| Formula | Symmetry | Functional | Remark | Result |
|---|---|---|---|---|
| MnFeLaSi₂ | I-4m2 | r2SCAN meta-GGA | doubtful | unit cell volume 175.1 Å³; number of formula units Z 2; volume per atom 17.51 Å³ |
| Ni₄SrBaO₈ | Pmmn | PBE+U | - | unit cell volume 359.0 Å³; number of formula units Z 2 |
| Sn₂Ti₉B₂S₆ | P-6m2 | GGA-PBE | - | unit cell volume (Z = 1) 282.3 Å³ |
| Sc3IrIn2Al3 | P-62m | TM | - | unit cell volume (9 atoms) 172.1 Å³ |